{"formula": "Cd6S4SeTe", "sg": "P3m1", "xc": "PET-OMat-S (machine-learned potential)", "E_f [eV atom⁻¹]": -0.59}
{"formula": "SrY2O4", "sg": "Fd-3m", "case": "Mg on Y's site", "xc": "r2SCAN with HSE06 band edges", "zero-phonon line energy E_ZPL for capture of an electron by the defect with charge 0 [eV]": 4.11, "Franck-Condon shift d_FC for capture of an electron by a center of charge 0 [eV]": 1.25, "⟨ħω⟩ (e⁻ capture, initial q = 0) [meV]": 49, "lower bound to the Huang-Rhys S factor for electron capture at a centre in charge state 0": 25.5, "classical ΔE_b for nonradiative electron capture at charge 0 [eV]": 1.63, "peak photon energy emitted if electron capture by the 0 charge state is radiative [eV]": 2.86}
{"formula": "orthorhombic Li2H4O2BrI", "sg": "Pmm2", "case": "+1% [001] uniaxial strain", "xc": "evGW@r2SCAN", "calculated smallest direct gap [eV]": 7.153}
{"formula": "cubic Ba2GdNpO6", "sg": "Fm-3m", "xc": "r2SCAN+U", "net spin moment [μB per atom]": 0.90}